Calculated properties

trigonal GdCoTeO6 (space group P-31c, no. 163)
functional: r²SCAN+U
Gd 5d electron count per atom (filled states): 1.0
occupied Gd 5d band centre relative to the VBM: -3.30 eV
Gd 4f electron count per atom (filled states): 7.1
occupied Gd 4f band centre relative to the VBM: -2.73 eV
Co 3d electron count per atom (filled states): 7.1
occupied Co 3d band centre relative to the VBM: -1.85 eV

NiAu4Zn3 (space group P4/mmm)
functional: r²SCAN
Ni 3d electron count per atom (filled states): 9.0
Ni 3d-band center vs. EF (occupied states): -1.05 eV
Au 5d electron count per atom (filled states): 9.8
Au 5d-band center vs. EF (occupied states): -5.05 eV
Zn 3d electron count per atom (filled states): 10
Zn 3d-band center vs. EF (occupied states): -7.91 eV

Au4GaBi5 (space group C2/m)
functional: r²SCAN+rVV10
Au 5d electron count per atom (filled states): 9.6
Au 5d-band center vs. EF (occupied states): -5.00 eV
Ga 4s electron count per atom (filled states): 1.5
Ga 4s-band center vs. EF (occupied states): -6.44 eV
Ga 4p electron count per atom (filled states): 2.2
Ga 4p-band center vs. EF (occupied states): -4.28 eV

tetragonal BaCuAuP (space group P4/nmm, no. 129)
functional: r²SCAN
P 3p electron count per atom (filled states): 4.5
P 3p-band center vs. EF (occupied states): -2.89 eV

tetragonal YZrCu2 (space group P4/mmm, no. 123)
functional: r²SCAN
Y 4d electron count per atom (filled states): 2.3
Y 4d-band center vs. EF (occupied states): -2.02 eV
Zr 4d electron count per atom (filled states): 3.3
Zr 4d-band center vs. EF (occupied states): -2.14 eV
Cu 3d electron count per atom (filled states): 9.6
Cu 3d-band center vs. EF (occupied states): -3.38 eV

tetragonal Ru3AlSi2 (space group P4/mmm, no. 123)
functional: r²SCAN
Ru 4d electron count per atom (filled states): 7.6
Ru 4d-band center vs. EF (occupied states): -2.78 eV
Al 3p electron count per atom (filled states): 2.0
Al 3p-band center vs. EF (occupied states): -4.22 eV
Si 3p electron count per atom (filled states): 2.5
Si 3p-band center vs. EF (occupied states): -4.91 eV

Ba6Au3Sn (space group P21/m)
functional: r²SCAN
Ba 5p electron count per atom (filled states): 6.0
Ba 5p-band center vs. EF (occupied states): -14.41 eV
Au 5d electron count per atom (filled states): 9.9
Au 5d-band center vs. EF (occupied states): -4.75 eV
Sn 5s electron count per atom (filled states): 1.8
Sn 5s-band center vs. EF (occupied states): -6.42 eV

rhombohedral Li7PuO6 (space group R3, no. 146)
functional: r²SCAN+U
Pu 6d electron count per atom (filled states): 1.7
occupied Pu 6d band centre relative to the VBM: -3.12 eV
Pu 5f electron count per atom (filled states): 4.6
occupied Pu 5f band centre relative to the VBM: -1.52 eV
O 2p electron count per atom (filled states): 5.1
occupied O 2p band centre relative to the VBM: -2.02 eV

orthorhombic Al10Ge2O19 (space group Cmc2_1, no. 36)
functional: r²SCAN
Al 3p electron count per atom (filled states): 0.7
occupied Al 3p band centre relative to the VBM: -4.34 eV
Ge 4s electron count per atom (filled states): 0.6
occupied Ge 4s band centre relative to the VBM: -9.09 eV
Ge 4p electron count per atom (filled states): 1.0
occupied Ge 4p band centre relative to the VBM: -6.01 eV

monoclinic Nb2Si2O8(SO4) (space group Cc, no. 9)
functional: r²SCAN
Nb 4d electron count per atom (filled states): 2.5
occupied Nb 4d band centre relative to the VBM: -4.11 eV
Si 3p electron count per atom (filled states): 0.8
occupied Si 3p band centre relative to the VBM: -4.07 eV
S 3p electron count per atom (filled states): 1.2
occupied S 3p band centre relative to the VBM: -6.99 eV

orthorhombic Rb2AmCl5 (space group Pnma, no. 62)
functional: r²SCAN+rVV10
Rb 4p electron count per atom (filled states): 6.0
occupied Rb 4p band centre relative to the VBM: -9.41 eV
Am 6d electron count per atom (filled states): 1.8
Am 5f electron count per atom (filled states): 6.2
occupied Am 5f band centre relative to the VBM: -0.63 eV
Cl 3p electron count per atom (filled states): 5.5

monoclinic BaCu3As2 (space group C2/m, no. 12)
functional: r²SCAN
Ba 5p electron count per atom (filled states): 6.0
Ba 5p-band center vs. EF (occupied states): -13.67 eV
Cu 3d electron count per atom (filled states): 9.8
Cu 3d-band center vs. EF (occupied states): -2.95 eV
As 4s electron count per atom (filled states): 1.7
As 4s-band center vs. EF (occupied states): -11.03 eV

orthorhombic CsSr4(BO3)3 (space group Ama2, no. 40)
functional: r²SCAN
Cs 5p electron count per atom (filled states): 5.9
occupied Cs 5p band centre relative to the VBM: -7.26 eV
B 2p electron count per atom (filled states): 1.1
occupied B 2p band centre relative to the VBM: -3.84 eV
O 2p electron count per atom (filled states): 5.1
occupied O 2p band centre relative to the VBM: -2.24 eV

tetragonal Ni15AlGe4 (space group P4/mmm, no. 123)
functional: r²SCAN
Ge 4p electron count per atom (filled states): 3.0
Ge 4p-band center vs. EF (occupied states): -4.98 eV

monoclinic Ba3Sn2Bi2 (space group C2/m, no. 12)
functional: r²SCAN+rVV10
Ba 5p electron count per atom (filled states): 6.0
Ba 5p-band center vs. EF (occupied states): -14.15 eV
Sn 5s electron count per atom (filled states): 1.7
Sn 5s-band center vs. EF (occupied states): -7.04 eV
Sn 5p electron count per atom (filled states): 3.2
Sn 5p-band center vs. EF (occupied states): -2.15 eV

monoclinic C12H12Cl4N2O4 (space group C2/c, no. 15)
functional: r²SCAN+rVV10
N 2p electron count per atom (filled states): 3.4
occupied N 2p band centre relative to the VBM: -4.63 eV
Cl 3p electron count per atom (filled states): 5.0
occupied Cl 3p band centre relative to the VBM: -3.03 eV

monoclinic Ca3AgAu (space group Pm, no. 6)
functional: r²SCAN
Ag 4d electron count per atom (filled states): 9.9
Ag 4d-band center vs. EF (occupied states): -5.09 eV
Au 5d electron count per atom (filled states): 9.9
Au 5d-band center vs. EF (occupied states): -4.90 eV

tetragonal Au8Sb (space group I4/mmm, no. 139)
functional: r²SCAN
Au 5d electron count per atom (filled states): 9.8
Au 5d-band center vs. EF (occupied states): -4.34 eV
Sb 5s electron count per atom (filled states): 1.9
Sb 5s-band center vs. EF (occupied states): -9.34 eV
Sb 5p electron count per atom (filled states): 3.5
Sb 5p-band center vs. EF (occupied states): -4.29 eV

CrSeS (space group P63mc)
functional: r²SCAN+rVV10
Cr 3d electron count per atom (filled states): 5.0
occupied Cr 3d band centre relative to the VBM: -2.22 eV
Se 4p electron count per atom (filled states): 4.2
occupied Se 4p band centre relative to the VBM: -2.98 eV
S 3p electron count per atom (filled states): 4.4
occupied S 3p band centre relative to the VBM: -3.09 eV

tetragonal Au4SnBi2Sb (space group I4/mmm, no. 139)
functional: r²SCAN+rVV10
Bi 6s electron count per atom (filled states): 1.9
Bi 6s-band center vs. EF (occupied states): -11.07 eV
Bi 6p electron count per atom (filled states): 3.2
Bi 6p-band center vs. EF (occupied states): -3.43 eV
Sb 5s electron count per atom (filled states): 1.9
Sb 5s-band center vs. EF (occupied states): -9.26 eV

tetragonal TiVCu (space group P4/nmm, no. 129)
functional: r²SCAN
Ti 3d electron count per atom (filled states): 3.0
Ti 3d-band center vs. EF (occupied states): -1.69 eV
V 3d electron count per atom (filled states): 4.0
V 3d-band center vs. EF (occupied states): -1.52 eV
Cu 3d electron count per atom (filled states): 9.7
Cu 3d-band center vs. EF (occupied states): -3.50 eV

hexagonal HfZr2B6 (space group P6/mmm, no. 191)
functional: r²SCAN
Hf 5d electron count per atom (filled states): 3.0
Hf 5d-band center vs. EF (occupied states): -4.08 eV
Zr 4d electron count per atom (filled states): 3.0
Zr 4d-band center vs. EF (occupied states): -3.87 eV
B 2p electron count per atom (filled states): 2.5
B 2p-band center vs. EF (occupied states): -5.02 eV

Ga3AsTe3 (space group Cm)
functional: r²SCAN+rVV10
Ga 4s electron count per atom (filled states): 1.1
Ga 4s-band center vs. EF (occupied states): -7.77 eV
Ga 4p electron count per atom (filled states): 1.9
As 4s electron count per atom (filled states): 1.5
As 4s-band center vs. EF (occupied states): -11.89 eV
As 4p electron count per atom (filled states): 3.6

cubic Dy4RhCd (space group F-43m, no. 216)
functional: r²SCAN
Dy 5d electron count per atom (filled states): 2.2
Dy 5d-band center vs. EF (occupied states): -1.54 eV
Rh 4d electron count per atom (filled states): 8.4
Rh 4d-band center vs. EF (occupied states): -2.79 eV
Cd 4d electron count per atom (filled states): 9.9
Cd 4d-band center vs. EF (occupied states): -8.84 eV

monoclinic EuSbO4 (space group P2_1/c, no. 14)
functional: r²SCAN
Eu 5d electron count per atom (filled states): 1.1
occupied Eu 5d band centre relative to the VBM: -3.00 eV
Eu 4f electron count per atom (filled states): 6.2
occupied Eu 4f band centre relative to the VBM: -0.94 eV
Sb 5s electron count per atom (filled states): 0.7
occupied Sb 5s band centre relative to the VBM: -8.42 eV

La2NiBi (space group Pnma)
functional: r²SCAN+rVV10
Bi 6s electron count per atom (filled states): 1.6
Bi 6s-band center vs. EF (occupied states): -10.91 eV
Bi 6p electron count per atom (filled states): 3.7
Bi 6p-band center vs. EF (occupied states): -2.49 eV

TlMnZrF7 (space group Cmcm)
functional: r²SCAN+U
Zr 4d electron count per atom (filled states): 1.5
occupied Zr 4d band centre relative to the VBM: -4.98 eV
F 2p electron count per atom (filled states): 5.6
occupied F 2p band centre relative to the VBM: -3.88 eV

Hf3TaRh2 (space group P4/mmm)
functional: r²SCAN
Hf 5d electron count per atom (filled states): 2.9
Hf 5d-band center vs. EF (occupied states): -2.61 eV
Ta 5d electron count per atom (filled states): 4.0
Ta 5d-band center vs. EF (occupied states): -1.70 eV
Rh 4d electron count per atom (filled states): 8.3
Rh 4d-band center vs. EF (occupied states): -3.35 eV

tetragonal ordered Zr0.5Ti1.5Cu (space group P4mm, no. 99)
functional: r²SCAN
Zr 4d electron count per atom (filled states): 3.3
Zr 4d-band center vs. EF (occupied states): -1.67 eV
Ti 3d electron count per atom (filled states): 2.9
Ti 3d-band center vs. EF (occupied states): -1.47 eV
Cu 3d electron count per atom (filled states): 9.7
Cu 3d-band center vs. EF (occupied states): -3.57 eV

Co2CrAl (space group Fm-3m)
functional: r²SCAN
Co 3d electron count per atom (filled states): 7.9
Co 3d-band center vs. EF (occupied states): -1.87 eV
Cr 3d electron count per atom (filled states): 5.2
Cr 3d-band center vs. EF (occupied states): -1.93 eV
Al 3p electron count per atom (filled states): 2.5
Al 3p-band center vs. EF (occupied states): -3.50 eV

tetragonal La2ZrIr3Ge4 (space group P-4m2, no. 115)
functional: r²SCAN
La 5d electron count per atom (filled states): 2.1
La 5d-band center vs. EF (occupied states): -2.72 eV
La 4f electron count per atom (filled states): 0.2
La 4f-band center vs. EF (occupied states): -1.66 eV
Zr 4d electron count per atom (filled states): 3.0
Zr 4d-band center vs. EF (occupied states): -2.21 eV

K3TlF6 (space group P21/c)
functional: r²SCAN
K 3p electron count per atom (filled states): 6.0
occupied K 3p band centre relative to the VBM: -9.55 eV
Tl 6s electron count per atom (filled states): 0.6
occupied Tl 6s band centre relative to the VBM: -4.06 eV
Tl 6p electron count per atom (filled states): 0.5
occupied Tl 6p band centre relative to the VBM: -1.94 eV